First-principles data

DFT (r2SCAN) run on hexagonal Be(101̄1) (P6₃/mmc, no. 194) finished: work function φ = 5.1 eV [observed: Be (P63/mmc): work function 4.98 eV (thermionic)]
DFT (r2SCAN) run on tetragonal Cs₂K₇O₃I₃ (P4/mmm, no. 123) finished: ion-clamped dielectric constant = 3.05
DFT (LDA) run on fcc Ca (Fm-3m), at 1.5 GPa finished: average vF = 2.881 10⁵ m/s
DFT-PBEsol run on stishovite (SiO₂) (P4₂/mnm, no. 136), -2% [110] uniaxial strain finished: average transverse strain = 0.217 %
PBEsol, quasi-harmonic to first order run on Ru2MnSb (Fm-3m) finished: αL (directional mean, 300 K, PBEsol) = 8.2 ×10⁻⁶ K⁻¹, linear thermal expansivity α averaged from 300 K to 1000 K using the PBEsol functional = 8.6 ×10⁻⁶ K⁻¹, mode-averaged Grüneisen parameter at 300 K calculated with the PBEsol functional = 2.00, PBEsol temperature derivative of pressure at constant volume at 300 K = 5.41 MPa/K
DFT (r2SCAN) run on tetragonal RhPtBe₂ (P4/mmm, no. 123) finished: cell volume per atom = 11 Å³/atom
DFT (r2SCAN) run on cubic Rb₂CaSnF₆ (Fm3̄m, no. 225) finished: heat of formation = -3.1 eV per atom
DFT (r2SCAN) run on cubic NiCu₃N (Pm3̄m, no. 221) finished: cell volume per atom = 11 Å³/atom